compound  space group  method  D(EF) [per eV per atom]
Zr4Ta2Al3C3  C2/c  r2SCAN meta-GGA  0.30
Ag2SbTe  Amm2  r2SCAN meta-GGA  0.34
BaMgNbO6Sr  F-43m  r2SCAN meta-GGA  0.38
MoPd3V  C2/m  r2SCAN meta-GGA  0.81